Computed values

formula, space group, functional, remark, formation energy [eV per atom]
Na3CuCl4, I-42m, DFT (r2SCAN), -, -1.62
Sb4Se4TeS, C2/m, DFT-LDA, doubtful: it includes the strain energy of another functional's geometry, -0.21
Ru2Rh4CoCu, C222, DFT (PBEsol), -, 0.12
Sr3Ga3Ge2TaO14, P321, DFT (r2SCAN), -, -2.60